First-principles data

MgHgCd2Te4 in I-42m; strained cells' stresses (r²SCAN+rVV10); longitudinal elastic modulus (AMSET input): 59 GPa
Ag2CdSe4Si in I-42m, No. 121; strained cells' stresses (r²SCAN); longitudinal elastic modulus (AMSET input): 74 GPa
Sr3Al2O6 in I4/mmm; strained cells' stresses (r²SCAN); longitudinal elastic modulus (AMSET input): 235 GPa
Rb2Te3 in Pnma, No. 62, temperature: 600, bands: hse06, carriers: electrons, doping: 19; strained cells' stresses (r²SCAN); longitudinal elastic modulus (AMSET input): 23 GPa